DFT results

crystal; space group; method; result
WRuO4; Cmmm; PBE; "unit cell volume (Z = 2) 133.3 Å³; volume per atom 11.11 Å³"
ZnSiSb2; I-42d; optB88-vdW; "unit cell volume 453.3 Å³; number of formula units Z 4"
Bi2Sb2Se3Te3; Pm; PBE+D3(BJ); "unit-cell volume 297.8 Å³; number of formula units Z 1"
Na4H4Cl5F3; Cm; HSE06; "cell volume V (32 atoms) 587.0 Å³; volume per atom 18.34 Å³"
Ca2NbO3; C2/m, #12; PET-OMat-S (machine-learned potential); volume of the unit cell (Z = 2) 152.5 Å³
chalcopyrite As2SnZn; I-42d, #122; r²SCAN; cell volume (Z = 4) 402.7 Å³
Mg31NbC48; Cm; r²SCAN; cell volume (160 atoms) 1736 Å³
AlCsF4; P4/mmm, #123; optB88-vdW; cell volume (Z = 1) 91.81 Å³
GaLi3O8P2; C2/m, #12; MACE-MPA-0 (machine-learned potential); unit cell volume (Z = 2) 277.1 Å³
Al5Ga; C2, #5; r²SCAN; "unit cell volume 548.1 Å³; number of formula units Z 4"
Pb2SeSrTe2; Immm, #71; PBEsol; "conventional cell volume 391.2 Å³; number of formula units Z 2; volume per atom 32.60 Å³"
B4C2SSe; I-4, #82; PBEsol; cell volume (16 atoms) 147.5 Å³
Bi2PdSr2; C2/m, #12; r2SCAN+rVV10; "cell volume V 605.8 Å³; number of formula units Z 4; volume per atom 30.29 Å³"
Hf5Zn3; P4/mmm; r2SCAN+rVV10; unit cell volume (Z = 1) 150.6 Å³
O3SiSr; Pm-3m, #221; LDA; "unit cell volume 48.00 Å³; number of atoms in the cell 5"
GeHfO4; Pnc2, #30; PBE; "volume of the conventional unit cell 130.6 Å³; number of atoms in the cell 12"